NiSeS [P2_13, No. 198] was studied in PET-OMat-S (machine-learned potential), where its unit-cell volume (Z = 4) equals 193.1 Å³.

CsCl-type thallium(I) bromide was studied in PBE, where its unit-cell volume equals 66.56 Å³, its number of formula units Z equals 1 and its volume per atom equals 33.28 Å³.

Within LDA, GeTa2C2Sn [P3m1, No. 156] is found to have a unit-cell volume of 98.23 Å³ and a number of atoms in the cell of 6.

Cd3ZnS2Te2 [Pm, No. 6] was studied in PET-MAD-S 1.6 (machine-learned potential), where its unit-cell volume (8 atoms) equals 227.1 Å³.

Within PBEsol, NaB6C [Amm2] is found to have a unit-cell volume (Z = 4) of 255.6 Å³.

Within r2SCAN+SOC, Hf2ZrTiO8 [I-4, No. 82] is found to have a unit-cell volume of 262.7 Å³ and a number of formula units Z of 2.

Hf2MoSi6 [C222, No. 21] was studied in rMS-RPBEl, where its unit-cell volume equals 270.9 Å³, its number of formula units Z equals 2 and its volume per atom equals 15.05 Å³.

NaSnN [P3m1, No. 156] was studied in r2SCAN+rVV10, where its unit-cell volume (Z = 1) equals 51.75 Å³.

CsKTl2Pb2 [P4mm, No. 99] was studied in r2SCAN, where its unit-cell volume (6 atoms) equals 240.3 Å³ and its volume per atom equals 40.05 Å³.

Within AM05, Cs4Sn4Br5Cl7 [Pm, No. 6] is found to have a unit-cell volume of 713.1 Å³ and a number of formula units Z of 1.

Within r2SCAN+rVV10, Cs2NaAlCl6 [Fm-3m, No. 225] is found to have a unit-cell volume of 1053 Å³ and a number of atoms in the cell of 40.

K5ScS4 [I-4, No. 82] was studied in r2SCAN+rVV10, where its unit-cell volume (20 atoms) equals 663.2 Å³.

Mg2SnGeS6 [R3, No. 146] was studied in r2SCAN+D3(BJ), where its unit-cell volume (hexagonal axes, 30 atoms) equals 589.4 Å³.

FeCoPt2 [Cmmm, No. 65] was studied in PBE, where its unit-cell volume equals 110.2 Å³ and its number of atoms in the cell equals 8.

Within r2SCAN, PrPaO4 [I4_1/amd, No. 141] is found to have a unit-cell volume (Z = 4) of 331.7 Å³.

CdInSbTe [R3m, No. 160] was studied in PBEsol, where its unit-cell volume (hexagonal axes) equals 413.9 Å³ and its number of atoms in the cell equals 12.